DFT results

HfVAl₂ in P4/mmm was studied in GGA-PBEsol, where its electronic density of states near the Fermi level (within about 0.2 eV) equals 0.667 states/eV per atom, its average Fermi velocity equals 3.665 10⁵ m/s, its G_Hill equals 73.15 GPa, its E_VRH equals 184.9 GPa, its elastic stiffness coefficient c11 equals 241.1 GPa and its elastic stiffness coefficient c12 equals 57.54 GPa.

Within r²SCAN, ordered Sn₀.₂₅Ge₀.₇₅S in Pmmm (at p = 0.5 GPa) is found to have an electronic density of states near the Fermi level (within about 0.2 eV) of 0.025 states/eV per atom.

Within r²SCAN, ScCu₄In in F4̄3m is found to have an electronic density of states near the Fermi level (within about 0.2 eV) of 0.098 states/eV per atom.

YIn2Te2S2 in Cm (on the lattice of ScIn2Te2S2) was studied in GGA-PBEsol, where its electronic density of states near the Fermi level (within about 0.2 eV) equals 0.321 states/eV per atom.

YAu₃P in I4mm was studied in GGA-PBEsol, where its electronic density of states near the Fermi level (within about 0.2 eV) equals 0.314 states/eV per atom, its G_Hill equals 20.31 GPa, its E_VRH equals 57.89 GPa, its elastic stiffness coefficient c11 equals 158.6 GPa, its elastic stiffness coefficient c12 equals 106.1 GPa and its elastic stiffness coefficient c13 equals 121.5 GPa.

Within r²SCAN, GeSiC in P3m1 is found to have an electronic density of states near the Fermi level (within about 0.2 eV) of 0.175 states/eV per atom, a free-carrier plasma energy averaged over all directions of 4.028 eV, a Drude ħω_p (ab-plane component) of 4.282 eV, an unscreened plasma frequency along c of 3.464 eV, a ρ0λ averaged over transport directions of 22.68 10⁻¹⁶ Ω m² and an in-plane ρλ product of 20.96 10⁻¹⁶ Ω m².

Within HSE06, TiNb₄ in R3̄m is found to have an electronic density of states near the Fermi level (within about 0.2 eV) of 1.123 states/eV per atom.

Within r²SCAN, Sc2AgZn in Cmcm is found to have an electronic density of states near the Fermi level (within about 0.2 eV) of 0.686 states/eV per atom.

BaCuSn in P6̄m2 (in the BaAuSn lattice) was studied in HSE06, where its electronic density of states near the Fermi level (within about 0.2 eV) equals 0.563 states/eV per atom and its average Fermi velocity equals 5.020 10⁵ m/s.

CrB-type NbB was studied in r2SCAN+SOC, where its electronic density of states near the Fermi level (within about 0.2 eV) equals 0.231 states/eV per atom and its average Fermi velocity equals 6.038 10⁵ m/s.

Ir₂Pt in Immm was studied in GGA-PBEsol, where its electronic density of states near the Fermi level (within about 0.2 eV) equals 1.208 states/eV per atom, its average Fermi velocity equals 4.705 10⁵ m/s, its free-carrier plasma energy averaged over all directions equals 8.261 eV and its ρ0λ averaged over transport directions equals 4.323 10⁻¹⁶ Ω m².

L12 TiCo₃ (biaxially strained by -3.6% in the (111) plane, cell otherwise fixed) was studied in r2SCAN+rVV10 (remark: doubtful), where its electronic density of states near the Fermi level (within about 0.2 eV) equals 0.800 states/eV per atom, its average Fermi velocity equals 2.957 10⁵ m/s, its spin polarization P close to the Fermi level equals -90.92 % and its largest single-site spin moment (m_max) equals 1.193 Bohr magnetons.

La₄RhAg₃ in Pmm2 ((100) plane strained biaxially by -2.25%) was studied in r²SCAN, where its electronic density of states near the Fermi level (within about 0.2 eV) equals 0.855 states/eV per atom, its E(ε) − E(0) equals 6.440 meV per atom and its direction-averaged in-plane stress σip (positive for tension) equals -1.616 GPa.

IrAu₇ in Fm3̄m was studied in GGA-PBEsol, where its electronic density of states near the Fermi level (within about 0.2 eV) equals 0.578 states/eV per atom, its G_Hill equals 19.79 GPa, its E_VRH equals 57.42 GPa, its elastic stiffness coefficient c11 equals 207.0 GPa, its elastic stiffness coefficient c12 equals 189.5 GPa and its elastic stiffness coefficient c44 equals 33.83 GPa.

ScPt5Sb in P4/mmm was studied in r²SCAN, where its electronic density of states near the Fermi level (within about 0.2 eV) equals 0.155 states/eV per atom, its G_Hill equals 74.73 GPa, its E_VRH equals 198.6 GPa, its elastic stiffness coefficient c11 equals 271.5 GPa, its elastic stiffness coefficient c12 equals 148.8 GPa and its elastic stiffness coefficient c13 equals 158.3 GPa.

Within HISS, a (010) slab of Ag₂Al in Cm (8.7 Å slab) (remark: doubtful) is found to have an electronic density of states near the Fermi level (within about 0.2 eV) of 0.252 states/eV per atom.

Within optPBE-vdW, Sr₂Co₂CuO₅ in Amm2 is found to have an electronic density of states near the Fermi level (within about 0.2 eV) of 0.665 states/eV per atom, a spin polarization P close to the Fermi level of -51.41 % and a largest single-site spin moment (m_max) of 1.753 Bohr magnetons.

Within HSE12s, CoNi₅Si₃ in I4̄m2 (in the CoPt₅Si₃ lattice) is found to have an electronic density of states near the Fermi level (within about 0.2 eV) of 0.249 states/eV per atom.

ordered GaP₀.₅Sb₀.₅ in R3m (under uniaxial strain of -2.4% in the [0001] direction) was studied in r²SCAN, where its electronic density of states near the Fermi level (within about 0.2 eV) equals 0.019 states/eV per atom, its E(ε) − E(0) equals 5.938 meV per atom and its stress along the uniaxial loading direction (positive for tension) equals -3.243 GPa.

AlCoRhNi in Pmmm was studied in WC, where its electronic density of states near the Fermi level (within about 0.2 eV) equals 1.315 states/eV per atom, its average Fermi velocity equals 2.223 10⁵ m/s, its spin polarization P close to the Fermi level equals -39.38 % and its largest single-site spin moment (m_max) equals 1.393 Bohr magnetons.

Within r²SCAN, ZrCdMg₂ in P4/mmm is found to have an electronic density of states near the Fermi level (within about 0.2 eV) of 0.751 states/eV per atom and an average Fermi velocity of 3.983 10⁵ m/s.

L12 Pt₃Cd ((001) plane strained biaxially by -1.6%) was studied in LDA, where its electronic density of states near the Fermi level (within about 0.2 eV) equals 0.862 states/eV per atom, its average Fermi velocity equals 4.547 10⁵ m/s, its E(ε) − E(0) equals 5.155 meV per atom and its direction-averaged in-plane stress σip (positive for tension) equals -3.667 GPa.

Within LDA, a (110) slab of Y₂NiZn in P4/mmm (7.2 Å slab) is found to have an electronic density of states near the Fermi level (within about 0.2 eV) of 0.870 states/eV per atom.

Within HSE06, Sr₃In₂Sn₂ in Immm is found to have an electronic density of states near the Fermi level (within about 0.2 eV) of 0.252 states/eV per atom.

Within HSE06, In₃GaN₂As₂ in Cmm2 is found to have an electronic density of states near the Fermi level (within about 0.2 eV) of 0.085 states/eV per atom.

Within HSE06, MoAl₂ in Pmmn is found to have an electronic density of states near the Fermi level (within about 0.2 eV) of 0.264 states/eV per atom.

Within AM05, IrNiCu in I4mm is found to have an electronic density of states near the Fermi level (within about 0.2 eV) of 1.304 states/eV per atom and an average Fermi velocity of 2.611 10⁵ m/s.

In experiments on unstrained SrRuO3 (perovskite, Pnma), the ordered moment is 1.4 μB (for Ru, neutron diffraction). SrRuO3 in Imma (+2% biaxial strain in the (010) plane) was studied in GGA-PBEsol, where its electronic density of states near the Fermi level (within about 0.2 eV) equals 0.503 states/eV per atom, its spin polarization P close to the Fermi level equals -17.67 %, its largest single-site spin moment (m_max) equals 1.241 Bohr magnetons, its E(ε) − E(0) equals 10.12 meV per atom and its direction-averaged in-plane stress σip (positive for tension) equals 6.728 GPa.

Within HSEsol, YAu₂Ga₃ in P6/mmm is found to have an electronic density of states near the Fermi level (within about 0.2 eV) of 0.252 states/eV per atom.

Sc₂HfN₃ in Immm was studied in HSE06, where its electronic density of states near the Fermi level (within about 0.2 eV) equals 0.148 states/eV per atom, its G_Hill equals 187.6 GPa, its E_VRH equals 446.3 GPa, its ν_VRH equals 0.190, its longitudinal wave velocity of the polycrystalline aggregate equals 8.040 km/s and its polycrystalline transverse sound velocity equals 4.976 km/s.

Ti₆O in P3̄1m was studied in r2SCAN+rVV10, where its electronic density of states near the Fermi level (within about 0.2 eV) equals 0.673 states/eV per atom.

A (001) slab of ZrTa₂C₃ in I4/mmm (20.3 Å slab) was studied in r²SCAN, where its electronic density of states near the Fermi level (within about 0.2 eV) equals 0.326 states/eV per atom.